Simulation summary

Crystal, Symmetry, Theory, Unit cell volume [Å³], Number of formula units Z
tetragonal UAgSb2, P4/nmm, HSE06, 201.7, 2